Computed values

tetragonal Sm2Ti2O5S2 (space group I4/mmm, No. 139) was studied in AM05, where its unit cell volume (Z = 2) equals 330.7 Å³.